First-principles data

When FrMn4O8 (space group C2/m) is calculated with r²SCAN+U shifted to the HSE06 gap, the refractive index at 589 nm approximately along c* is 1.85, the refractive index at 589 nm for light polarized along b is 2.27 and the refractive index at 589 nm for light polarized at 3° to a is 2.47.
We ran r²SCAN+rVV10 shifted to the HSE06 gap on C6H6MnN4S2 (space group P2_1/c) and found that its index of refraction along c at a wavelength of 589 nm is 1.64, its refractive index at 589 nm for light polarized along b is 1.87 and its refractive index along a* (λ = 589 nm) is 1.91.
We ran r²SCAN+rVV10 shifted to the HSE06 gap on C16H19CrS2 (space group P-1) and found that its refractive index at 589 nm for light polarized at 28° to b is 1.84, its refractive index at 589 nm for light polarized at 22° to a is 1.91 and its refractive index at 589 nm for light polarized at 63° to b is 2.07.
When Pu2RbO7 (space group Imma) is calculated with r²SCAN shifted to the HSE06 gap, the index of refraction for a-polarized light (589 nm) is 2.35, the refractive index at 589 nm for light polarized along b is 2.52 and the index of refraction along c at a wavelength of 589 nm is 2.31.